crystal  space group  method  remark  magnetic moment [μB/formula unit]
triclinic Zn16MgTl15Li16S32  P1  r²SCANh  the magnetic order is undecided  1.00